Simulation summary

Calculations on Sr2MnInO5 (Ima2) with r2SCAN yield a heat of formation of -2.49 eV/atom. With r2SCAN+U, we obtain for Fe4V3O12 (P1, no. 1) a magnetic moment of 0.89 Bohr magnetons per atom. With r2SCAN, we obtain for MnFeGaGe2 (P3m1, no. 156) a shear modulus G of 42 GPa and a Young's modulus E of 109 GPa. With r2SCAN+rVV10, we obtain for MgHfN2 (I41/amd, no. 141) a mean atomic volume of 11.1 Å^3/atom.